First-principles data

formula & space group & case & theory & result & experiment \\
\hline
AgCuSr3 & C2/m & - & r²SCAN & electric field gradient (EFG) Vzz at copper nuclei 3.74 ×10²¹ V/m²; quadrupole asymmetry parameter for copper 0.89; Cu quadrupolar coupling magnitude 19.9 MHz; highest Cu NQR frequency 11.2 MHz; electric field gradient (EFG) Vzz at silver nuclei -3.86 ×10²¹ V/m²; quadrupole asymmetry parameter for silver 0.12 & - \\
V4SiC2 & Cmcm & compare: mixture & LDA against the same mixture relaxed again & energy above the competing phase assemblage in the local-density approximation 53 meV/atom & - \\
double perovskite TaInBa2O6 & - & - & r²SCAN0 & total (electronic + ionic) dielectric constant 23.8 & static permittivity = 37.2 (ceramic, microwave frequency) \\
RhIr3 & P6_3/mmc & - & WC & calculated E_gap 0.00 eV & - \\